Computed values

| compound | space group | method | result |
|---|---|---|---|
| intermetallic Pd₄Cu₃ | R3 | r2SCAN meta-GGA | volume of the conventional unit cell (hexagonal axes, Z = 3) 285.0 Å³ |
| Ba₂SrO₃ (barium strontium oxide) | P3̄m1 | r2SCAN meta-GGA | volume of the conventional unit cell (Z = 1) 119.2 Å³ |